tetragonal LiBO2 (element: B, hole: whole) was studied in r²SCAN, with a whole hole, where its position of the first maximum in the first derivative of the full-core-hole B K-edge XAS spectrum equals 197.3 eV, its position of the first B K-edge XANES peak (full core hole) equals 197.8 eV, its absorption cross-section at the first B K-edge peak with a full core hole equals 18.735 Mb and its energy of the strongest B K-edge peak (full core hole) equals 197.8 eV.